{"compound": "tetragonal MgSb₄Si₂Zn", "space_group": "I4̄", "method": "MACE-MPA-0 (machine-learned potential)", "volume of the unit cell (16 atoms) [Å³]": 475.5}
{"compound": "tetragonal yttrium zinc indium carbide Y₆ZnInC₂", "space_group": "P4/mmm", "method": "PBEsol", "volume of the unit cell [Å³]": 227.6, "number of atoms in the cell": 10}